Calculated properties

Na2CN2 in C2/m / HSE06 / enthalpy of formation: -0.5 eV/atom
Zr3ScO in No. 221 / r2SCAN / crystallographic density Dx: 5.881 g/cm3 / average distance from each atom to its closest neighbor: 2.466 Å / lattice parameter a: 4.555 Å / mean bond length between the O site and its 6 nearest neighbours: 2.277 Å
Ta2O5 in No. 194 / derived from HSE06, and from the study of self-trapping (r2SCAN, with the carrier's self-interaction removed), with any spin-orbit correction / calculated Eg (incl. any SOC shift) − small electron polaron level depth: 3.58 eV
NaO2I in No. 15 / MACE-MPA-0 (machine-learned potential) / enthalpy of formation: -0.9 eV/atom